Simulation summary

## Mn$_{2}$Al$_{3}$ [P$\bar{1}$]
r2SCAN results
PDOS(E$_{F}$) of manganese 3d orbitals per eV per atom of Mn: 0.66
PDOS(E$_{F}$) of aluminum 3p orbitals per eV per atom of Al: 0.17

## ZrTi$_{3}$Ir$_{4}$ [P4/mmm]
r2SCAN results
PDOS(E$_{F}$) of zirconium 4d orbitals per eV per atom of Zr: 0.52
PDOS(E$_{F}$) of titanium 3d orbitals per eV per atom of Ti: 0.62
PDOS(E$_{F}$) of iridium 5d orbitals per eV per atom of Ir: 0.24

## Ag$_{6}$Se$_{2}$F [C2/m]
r2SCAN results
PDOS(E$_{F}$) of silver 4d orbitals per eV per atom of Ag: 0.034
PDOS(E$_{F}$) of selenium 4p orbitals per eV per atom of Se: 0.31
PDOS(E$_{F}$) of fluorine 2p orbitals per eV per atom of F: 0.024

## AgFe$_{2}$I$_{6}$Cl$_{2}$ [P$\bar{3}$]
r2SCAN+U+rVV10 results
PDOS(E$_{F}$) of silver 4d orbitals per eV per atom of Ag: 0.59
PDOS(E$_{F}$) of iron 3d orbitals per eV per atom of Fe: 0.035
PDOS(E$_{F}$) of iodine 5p orbitals per eV per atom of I: 0.58
PDOS(E$_{F}$) of chlorine 3p orbitals per eV per atom of Cl: 0.096

## Ba$_{2}$Ir$_{3}$ [Cmce]
r2SCAN results
PDOS(E$_{F}$) of barium 5d orbitals per eV per atom of Ba: 0.13
PDOS(E$_{F}$) of iridium 5d orbitals per eV per atom of Ir: 0.71

## YPt$_{6}$Ga [P4/mmm]
r2SCAN results
PDOS(E$_{F}$) of yttrium 4d orbitals per eV per atom of Y: 0.14
PDOS(E$_{F}$) of platinum 5d orbitals per eV per atom of Pt: 0.80
PDOS(E$_{F}$) of gallium 4s orbitals per eV per atom of Ga: 0.020
PDOS(E$_{F}$) of gallium 4p orbitals per eV per atom of Ga: 0.13

## MnZr$_{2}$S$_{4}$ [Cm]
r2SCAN results
PDOS(E$_{F}$) of manganese 3d orbitals per eV per atom of Mn: 0.37
PDOS(E$_{F}$) of zirconium 4d orbitals per eV per atom of Zr: 0.52
PDOS(E$_{F}$) of sulfur 3p orbitals per eV per atom of S: 0.047

## La$_{2}$Fe$_{3}$Ni [R$\bar{3}$m]
r2SCAN results
PDOS(E$_{F}$) of lanthanum 5d orbitals per eV per atom of La: 0.73
PDOS(E$_{F}$) of lanthanum 4f orbitals per eV per atom of La: 0.12
PDOS(E$_{F}$) of nickel 3d orbitals per eV per atom of Ni: 0.71
PDOS(E$_{F}$) of iron 3d orbitals per eV per atom of Fe: 1.14

## CuPdTe$_{2}$ [C2/m]
r2SCAN results
PDOS(E$_{F}$) of copper 3d orbitals per eV per atom of Cu: 0.18
PDOS(E$_{F}$) of palladium 4d orbitals per eV per atom of Pd: 0.32
PDOS(E$_{F}$) of tellurium 5s orbitals per eV per atom of Te: 0.024
PDOS(E$_{F}$) of tellurium 5p orbitals per eV per atom of Te: 0.55

## Pt$_{7}$Bi [Fm$\bar{3}$m]
r2SCAN results
PDOS(E$_{F}$) of platinum 5d orbitals per eV per atom of Pt: 1.28
PDOS(E$_{F}$) of bismuth 6s orbitals per eV per atom of Bi: 0.064
PDOS(E$_{F}$) of bismuth 6p orbitals per eV per atom of Bi: 0.15

## MgMnAu4 [P4/mmm]
r2SCAN results
PDOS(E$_{F}$) of manganese 3d orbitals per eV per atom of Mn: 0.29
PDOS(E$_{F}$) of gold 5d orbitals per eV per atom of Au: 0.047

## LaEuTe$_{4}$ [P4mm]
r2SCAN+rVV10 results
PDOS(E$_{F}$) of lanthanum 5d orbitals per eV per atom of La: 0.070
PDOS(E$_{F}$) of lanthanum 4f orbitals per eV per atom of La: 0.048
PDOS(E$_{F}$) of europium 5d orbitals per eV per atom of Eu: 0.10
PDOS(E$_{F}$) of europium 4f orbitals per eV per atom of Eu: 2.70
PDOS(E$_{F}$) of tellurium 5s orbitals per eV per atom of Te: 0.013
PDOS(E$_{F}$) of tellurium 5p orbitals per eV per atom of Te: 0.33

## Sc$_{11}$Pd$_{4}$Zn$_{9}$ [Cmmm]
r2SCAN results
PDOS(E$_{F}$) of scandium 3d orbitals per eV per atom of Sc: 0.95
PDOS(E$_{F}$) of palladium 4d orbitals per eV per atom of Pd: 0.11
PDOS(E$_{F}$) of zinc 3d orbitals per eV per atom of Zn: 0.015

## La3PdAg3 [Imm2]
r2SCAN results
PDOS(E$_{F}$) of lanthanum 5d orbitals per eV per atom of La: 1.34
PDOS(E$_{F}$) of lanthanum 4f orbitals per eV per atom of La: 0.12
PDOS(E$_{F}$) of palladium 4d orbitals per eV per atom of Pd: 0.11
PDOS(E$_{F}$) of silver 4d orbitals per eV per atom of Ag: 0.050

## Ag$_{6}$InGa$_{12}$ [R$\bar{3}$m]
r2SCAN results
PDOS(E$_{F}$) of silver 4d orbitals per eV per atom of Ag: 0.068
PDOS(E$_{F}$) of indium 5s orbitals per eV per atom of In: 0.039
PDOS(E$_{F}$) of indium 5p orbitals per eV per atom of In: 0.29
PDOS(E$_{F}$) of gallium 4s orbitals per eV per atom of Ga: 0.10
PDOS(E$_{F}$) of gallium 4p orbitals per eV per atom of Ga: 0.30

## ZnZr$_{4}$S$_{8}$ [R$\bar{3}$m]
r2SCAN results
PDOS(E$_{F}$) of zinc 3d orbitals per eV per atom of Zn: 0.005
PDOS(E$_{F}$) of zirconium 4d orbitals per eV per atom of Zr: 1.05
PDOS(E$_{F}$) of sulfur 3p orbitals per eV per atom of S: 0.10

## Zr$_{2}$Ni$_{3}$Ga [P6$_{3}$/mmc]
r2SCAN results
PDOS(E$_{F}$) of zirconium 4d orbitals per eV per atom of Zr: 1.01
PDOS(E$_{F}$) of nickel 3d orbitals per eV per atom of Ni: 0.57
PDOS(E$_{F}$) of gallium 4s orbitals per eV per atom of Ga: 0.033
PDOS(E$_{F}$) of gallium 4p orbitals per eV per atom of Ga: 0.22

## AuAs$_{3}$Te$_{4}$ [I4/mmm]
r2SCAN+rVV10 results
PDOS(E$_{F}$) of gold 5d orbitals per eV per atom of Au: 0.18
PDOS(E$_{F}$) of arsenic 4s orbitals per eV per atom of As: 0.031
PDOS(E$_{F}$) of arsenic 4p orbitals per eV per atom of As: 0.47
PDOS(E$_{F}$) of tellurium 5s orbitals per eV per atom of Te: 0.038
PDOS(E$_{F}$) of tellurium 5p orbitals per eV per atom of Te: 0.35

## Sc$_{6}$Fe$_{2}$Ga [Immm]
r2SCAN results
PDOS(E$_{F}$) of scandium 3d orbitals per eV per atom of Sc: 0.75
PDOS(E$_{F}$) of iron 3d orbitals per eV per atom of Fe: 0.60
PDOS(E$_{F}$) of gallium 4s orbitals per eV per atom of Ga: 0.026
PDOS(E$_{F}$) of gallium 4p orbitals per eV per atom of Ga: 0.20

## EuTc(PO$_{4}$)$_{2}$ [C2/m]
r2SCAN results
PDOS(E$_{F}$) of europium 5d orbitals per eV per atom of Eu: 0.007
PDOS(E$_{F}$) of europium 4f orbitals per eV per atom of Eu: 2.49
PDOS(E$_{F}$) of technetium 4d orbitals per eV per atom of Tc: 0.76
PDOS(E$_{F}$) of phosphorus 3p orbitals per eV per atom of P: 0.007
PDOS(E$_{F}$) of oxygen 2p orbitals per eV per atom of O: 0.013

## Yb$_{5}$Au$_{3}$ [I4/mcm]
r2SCAN results
PDOS(E$_{F}$) of ytterbium 5d orbitals per eV per atom of Yb: 0.56
PDOS(E$_{F}$) of ytterbium 4f orbitals per eV per atom of Yb: 0.62
PDOS(E$_{F}$) of gold 5d orbitals per eV per atom of Au: 0.056

## Sc$_{4}$ZnGaAl$_{2}$ [R$\bar{3}$m]
r2SCAN results
PDOS(E$_{F}$) of scandium 3d orbitals per eV per atom of Sc: 0.66
PDOS(E$_{F}$) of zinc 3d orbitals per eV per atom of Zn: 0.012
PDOS(E$_{F}$) of gallium 4s orbitals per eV per atom of Ga: 0.019
PDOS(E$_{F}$) of gallium 4p orbitals per eV per atom of Ga: 0.16
PDOS(E$_{F}$) of aluminum 3p orbitals per eV per atom of Al: 0.12

## CaPt [P6$_{3}$/mmc]
r2SCAN results
PDOS(E$_{F}$) of calcium 3d orbitals per eV per atom of Ca: 0.21
PDOS(E$_{F}$) of platinum 5d orbitals per eV per atom of Pt: 0.12

## Dy12Mn5C15 [P-62m]
r2SCAN results
PDOS(E$_{F}$) of dysprosium 5d orbitals per eV per atom of Dy: 0.37
PDOS(E$_{F}$) of manganese 3d orbitals per eV per atom of Mn: 0.58
PDOS(E$_{F}$) of carbon 2p orbitals per eV per atom of C: 0.13